With r2SCAN meta-GGA, we obtain for NiPd₂Au (R-3m) a total magnetic moment per formula unit of 1.53 μB.
Calculations on CeRuGe₃ (Pm-3n) with r2SCAN meta-GGA yield a magnetic moment per formula unit of 0.00 μB.